Computed values

| Formula | Symmetry | Case | Method | Result |
|---|---|---|---|---|
| SnCdS2 | P-3m1 | - | rSCAN | hole mass (harmonic mean over directions) 0.506 m_e |
| rhombohedral Ba3FeUS6 | R-3c | temperature: 600 K | r2SCAN+rVV10 | lattice thermal conductivity within one 100 nm grain (a) 0.64 W/(m K); lattice thermal conductivity within one 100 nm grain (b) 0.64 W/(m K); lattice thermal conductivity within one 100 nm grain (c) 0.89 W/(m K) |
| trigonal Ti3TaIn2C2 | P3m1 | - | DFT-HSE06 | calculated band gap 0.00 eV |
| orthorhombic Pd2B | Pnnm | gallium at the boron position, site fraction 1/8 | WC | density of states within about 0.4 eV of the Fermi level 0.273 states/eV per atom |
| Ga0.625In0.375As/Ga0.8125Al0.1875As, pseudomorphic on In0.125Ga0.875As(001) | - | - | HSE06 with spin–orbit coupling | electron barrier from the first layer into the second 0.438 eV; hole barrier from the first layer into the second 0.184 eV; calculated first layer's gap 0.792 eV; calculated second layer's gap 1.41 eV |
| cubic NbMn2Ga | Fm-3m | spin-polarized, FM | DFT-PBEsol | lattice constant a 5.914 Å; density 8.750 g/cm³; mean distance to the nearest neighbour 2.561 Å |
| La3Rh4Sn2 | C2/m | - | DFT-r2SCAN | mean Bader charge (La) 1.44 e; mean Bader charge (Rh) -1.04 e; mean Bader charge (Sn) -0.08 e |
| tetragonal Cu2GaAlS4 | I-4 | - | WC | volume 18.5 Å³/atom |
| Ti6Rh7Ga16 | Fm-3m | (110) surface, slab: large | DFT-r2SCAN | adsorption energy of F by r2SCAN -2.053 eV |
| orthorhombic Zn2Sn | Cmcm | - | DFT-HSE06 | calculated band gap 0.00 eV |
| monoclinic Cd8Se5Te3 | Pm | neutral cadmium monovacancy (site 4 of 8), 32-atom simulation cell | DFT-r2SCAN | mean outward shift of the defect site's first shell of neighbours -0.222 Å; largest shift of a host atom 0.313 Å |
| orthorhombic Y2HfN3 | Immm | - | DFT-r2SCAN | bulk modulus 203 GPa |